Simulation summary

Compound	Symmetry	Functional	Result
ordered AuIn1.5Ga0.5	P-4m2	r²SCAN	energy above the convex hull 23 meV per atom; cohesive energy 3.08 eV atom⁻¹; density of states at the Fermi level 0.30 per eV per atom; bare electronic specific heat coefficient γ 2.13 mJ/(mol K²); crystal density 9.90 g cm⁻³; formation energy per atom including spin-orbit coupling -0.287 eV atom⁻¹
MnPd3As2	P-1	r²SCAN	energy above the convex hull 90 meV per atom; cohesive energy 3.88 eV atom⁻¹; density of states at the Fermi level 0.53 per eV per atom; bare electronic specific heat coefficient γ 7.44 mJ/(mol K²); crystal density 9.25 g cm⁻³
Ni6IrZn3	P21/m	r²SCAN	energy above the convex hull 22 meV per atom; cohesive energy 4.08 eV atom⁻¹; density of states at the Fermi level 0.73 per eV per atom; bare electronic specific heat coefficient γ 17.1 mJ/(mol K²); crystal density 10.67 g cm⁻³; formation energy per atom including spin-orbit coupling -0.138 eV atom⁻¹
W5As4	I4/m	r²SCAN	energy above the convex hull 30 meV per atom; cohesive energy 5.74 eV atom⁻¹; density of states at the Fermi level 0.34 per eV per atom; bare electronic specific heat coefficient γ 7.20 mJ/(mol K²); crystal density 13.28 g cm⁻³; formation energy per atom including spin-orbit coupling -0.019 eV atom⁻¹